Calculated properties

Crystal	Space group	System	Theory	Remark	ΔE relative to the Cm configuration [meV per atom]
BaSrY$_2$O$_5$	P-1, no. 2	P-1 order with 100% unlike pairs	HSE06	-	-2.271
Cd2Zn2Hg2S3Se3	P1	P1 order with 75% unlike pairs	HSE06	doubtful: it includes the strain energy of another functional's geometry	-10.57